First-principles data

Compound & Symmetry & measured & Method & Result \\
\hline
La6CoRh2 & P21/c & - & r2SCAN & energy above the ground-state hull 54 meV per atom; E_coh per atom 4.74 eV/atom; electronic density of states at the Fermi level N(E_F) 1.01 per eV per atom; γ_bare 21.51 mJ/(mol K²); ρ 6.81 g/cm^3 \\
intermetallic Pd6Al5 & Immm & - & r2SCAN & energy above the ground-state hull 75 meV per atom; E_coh per atom 4.69 eV/atom; electronic density of states at the Fermi level N(E_F) 0.33 per eV per atom; γ_bare 8.5 mJ/(mol K²); ρ 7.88 g/cm^3 \\
intermetallic Mg3RhPd2Ga3 & P-62m & - & r2SCAN & energy above the ground-state hull 34 meV per atom; E_coh per atom 3.61 eV/atom; electronic density of states at the Fermi level N(E_F) 0.36 per eV per atom; γ_bare 7.56 mJ/(mol K²); ρ 6.88 g/cm^3 \\
calcium yttrium magnesium oxide CaYMg30O32 & P4/mmm & - & r2SCAN & energy above the ground-state hull 73 meV per atom; E_coh per atom 5.24 eV/atom; electronic density of states at the Fermi level N(E_F) 0.03 per eV per atom; γ_bare 3.8 mJ/(mol K²); ρ 3.63 g/cm^3 \\
Zr3FeIr2ZnAl2 & Amm2 & - & r2SCAN & energy above the ground-state hull 119 meV per atom; E_coh per atom 5.63 eV/atom; electronic density of states at the Fermi level N(E_F) 0.65 per eV per atom; γ_bare 13.86 mJ/(mol K²); ρ 9.13 g/cm^3; formation energy with SOC -0.670 eV/atom \\
Ag6In5Ga & Immm & - & r2SCAN & energy above the ground-state hull 81 meV per atom; E_coh per atom 2.64 eV/atom; electronic density of states at the Fermi level N(E_F) 0.29 per eV per atom; γ_bare 8.2 mJ/(mol K²); ρ 8.98 g/cm^3 \\
vanadium nickel arsenide VNiAs2 & Pnma & - & r2SCAN & energy above the ground-state hull 68 meV per atom; E_coh per atom 4.18 eV/atom; electronic density of states at the Fermi level N(E_F) 0.41 per eV per atom; γ_bare 3.88 mJ/(mol K²); ρ 7.65 g/cm^3 \\
Ca3Rh7Zn2 & R-3m & - & r2SCAN & energy above the ground-state hull 11 meV per atom; E_coh per atom 4.39 eV/atom; electronic density of states at the Fermi level N(E_F) 0.70 per eV per atom; γ_bare 19.8 mJ/(mol K²); ρ 7.86 g/cm^3 \\
intermetallic SrIn3Bi2 & C2/m & - & r2SCAN+rVV10 & energy above the ground-state hull 63 meV per atom; E_coh per atom 2.83 eV/atom; electronic density of states at the Fermi level N(E_F) 0.29 per eV per atom; γ_bare 4.08 mJ/(mol K²); ρ 7.45 g/cm^3; formation energy with SOC -0.327 eV/atom \\
Ac2Ni2Br & R-3m & - & r2SCAN+rVV10 & energy above the ground-state hull 0.0 meV per atom; E_coh per atom 4.65 eV/atom; electronic density of states at the Fermi level N(E_F) 0.76 per eV per atom; γ_bare 8.90 mJ/(mol K²); ρ 8.19 g/cm^3; formation energy with SOC -0.851 eV/atom \\
ordered W0.1Mo0.9 & P4/mmm & - & r2SCAN & energy above the ground-state hull 1 meV per atom; E_coh per atom 5.86 eV/atom; electronic density of states at the Fermi level N(E_F) 0.54 per eV per atom; γ_bare 1.28 mJ/(mol K²); ρ 11.1 g/cm^3; formation energy with SOC 0.002 eV/atom \\
SrNiSb & P63/mmc & - & r2SCAN+rVV10 & energy above the ground-state hull 71 meV per atom; E_coh per atom 3.93 eV/atom; electronic density of states at the Fermi level N(E_F) 0.71 per eV per atom; γ_bare 5.04 mJ/(mol K²); ρ 5.95 g/cm^3; formation energy with SOC -0.717 eV/atom \\
germanium (Ge) & I4/mmm & Ge (Fd-3m): cohesive energy 372 kJ/mol (0 K); Ge (diamond cubic, Fd-3m): density 5.323 g/cm³ (293 K) & r2SCAN & energy above the ground-state hull 102 meV per atom; E_coh per atom 3.78 eV/atom; electronic density of states at the Fermi level N(E_F) 0.014 per eV per atom; γ_bare 0.03 mJ/(mol K²); ρ 4.98 g/cm^3 \\
intermetallic LaIr3Al5 & Pnma & - & r2SCAN & energy above the ground-state hull 6 meV per atom; E_coh per atom 5.75 eV/atom; electronic density of states at the Fermi level N(E_F) 0.42 per eV per atom; γ_bare 8.91 mJ/(mol K²); ρ 9.31 g/cm^3; formation energy with SOC -0.930 eV/atom \\
barium rhodium tin phosphide BaRh2SnP & I4mm & - & r2SCAN & energy above the ground-state hull 0.0 meV per atom; E_coh per atom 4.84 eV/atom; electronic density of states at the Fermi level N(E_F) 0.40 per eV per atom; γ_bare 4.75 mJ/(mol K²); ρ 7.22 g/cm^3; formation energy with SOC -0.921 eV/atom \\
intermetallic Ta7Mo5 & Cmmm & - & r2SCAN & energy above the ground-state hull 59 meV per atom; E_coh per atom 7.11 eV/atom; electronic density of states at the Fermi level N(E_F) 0.77 per eV per atom; γ_bare 21.7 mJ/(mol K²); ρ 14.29 g/cm^3; formation energy with SOC -0.126 eV/atom \\
Y10C3Bi4 & I4/mmm & - & r2SCAN+rVV10 & energy above the ground-state hull 11 meV per atom; E_coh per atom 5.28 eV/atom; electronic density of states at the Fermi level N(E_F) 0.61 per eV per atom; γ_bare 24.3 mJ/(mol K²); ρ 6.98 g/cm^3; formation energy with SOC -0.744 eV/atom \\
intermetallic La14ZnIn & P4/mmm & - & r2SCAN & energy above the ground-state hull 46 meV per atom; E_coh per atom 3.78 eV/atom; electronic density of states at the Fermi level N(E_F) 1.01 per eV per atom; γ_bare 38.1 mJ/(mol K²); ρ 6.37 g/cm^3 \\
intermetallic SrAu4ZnAl2 & R-3m & - & r2SCAN & energy above the ground-state hull 97 meV per atom; E_coh per atom 3.50 eV/atom; electronic density of states at the Fermi level N(E_F) 0.32 per eV per atom; γ_bare 6.08 mJ/(mol K²); ρ 10.46 g/cm^3; formation energy with SOC -0.499 eV/atom \\
Pr5Ga3 & P4/ncc & - & r2SCAN & energy above the ground-state hull 0.0 meV per atom; electronic density of states at the Fermi level N(E_F) 0.75 per eV per atom; γ_bare 14.16 mJ/(mol K²); ρ 6.54 g/cm^3; net moment of the non-4f electrons 0.66 μB per formula unit \\
vanadium ruthenium arsenide V5Ru6As & Immm & - & r2SCAN & energy above the ground-state hull 45 meV per atom; E_coh per atom 5.65 eV/atom; electronic density of states at the Fermi level N(E_F) 0.63 per eV per atom; γ_bare 17.9 mJ/(mol K²); ρ 9.63 g/cm^3 \\
yttrium zirconium tantalum nitride Y3Zr2TaN6 & C2/m & - & r2SCAN & energy above the ground-state hull 45 meV per atom; E_coh per atom 6.86 eV/atom; electronic density of states at the Fermi level N(E_F) 0.27 per eV per atom; γ_bare 7.6 mJ/(mol K²); ρ 7.73 g/cm^3; formation energy with SOC -1.825 eV/atom \\
Sc3SiN & Pm-3m & - & r2SCAN & energy above the ground-state hull 81 meV per atom; E_coh per atom 5.54 eV/atom; electronic density of states at the Fermi level N(E_F) 0.54 per eV per atom; γ_bare 6.35 mJ/(mol K²); ρ 3.62 g/cm^3 \\
copper vanadium bromide Cu2VBr6 & C2/c & - & r2SCAN+U+rVV10 & energy above the ground-state hull 54 meV per atom; electronic density of states at the Fermi level N(E_F) 0.15 per eV per atom; γ_bare 3.24 mJ/(mol K²); ρ 4.62 g/cm^3 \\
AsP3 & Pm & - & r2SCAN+rVV10 & energy above the ground-state hull 77 meV per atom; E_coh per atom 3.35 eV/atom; electronic density of states at the Fermi level N(E_F) 0.12 per eV per atom; γ_bare 1.12 mJ/(mol K²); ρ 3.90 g/cm^3 \\
intermetallic Sc5Au4Al & P4/mmm & - & r2SCAN & energy above the ground-state hull 27 meV per atom; E_coh per atom 4.52 eV/atom; electronic density of states at the Fermi level N(E_F) 0.59 per eV per atom; γ_bare 13.9 mJ/(mol K²); ρ 8.90 g/cm^3; formation energy with SOC -0.804 eV/atom \\
silver copper manganese chloride Ag2CuMnCl6 & R3 & - & r2SCAN+U+rVV10 & energy above the ground-state hull 72 meV per atom; electronic density of states at the Fermi level N(E_F) 0.53 per eV per atom; γ_bare 12.5 mJ/(mol K²); ρ 4.16 g/cm^3 \\
titanium platinum silicide TiPt5Si & P4/mmm & - & r2SCAN & energy above the ground-state hull 0.0 meV per atom; E_coh per atom 6.29 eV/atom; electronic density of states at the Fermi level N(E_F) 0.20 per eV per atom; γ_bare 3.29 mJ/(mol K²); ρ 16.4 g/cm^3; formation energy with SOC -0.867 eV/atom \\
intermetallic V4Mn5Ga & P4/mmm & - & r2SCAN & energy above the ground-state hull 16 meV per atom; E_coh per atom 4.01 eV/atom; electronic density of states at the Fermi level N(E_F) 0.35 per eV per atom; γ_bare 8.2 mJ/(mol K²); ρ 6.65 g/cm^3 \\
intermetallic Mg4RhPd2Ag & R-3m & - & r2SCAN & energy above the ground-state hull 29 meV per atom; E_coh per atom 3.45 eV/atom; electronic density of states at the Fermi level N(E_F) 0.43 per eV per atom; γ_bare 8.00 mJ/(mol K²); ρ 6.79 g/cm^3 \\
intermetallic La3RhGa3Sn2 & P-62m & - & r2SCAN & energy above the ground-state hull 86 meV per atom; E_coh per atom 4.36 eV/atom; electronic density of states at the Fermi level N(E_F) 0.42 per eV per atom; γ_bare 8.82 mJ/(mol K²); ρ 7.18 g/cm^3; formation energy with SOC -0.780 eV/atom \\
intermetallic Tb4Ni11In20 & C2/m & - & r2SCAN & energy above the ground-state hull 11 meV per atom; electronic density of states at the Fermi level N(E_F) 0.38 per eV per atom; γ_bare 31.2 mJ/(mol K²); ρ 9.02 g/cm^3 \\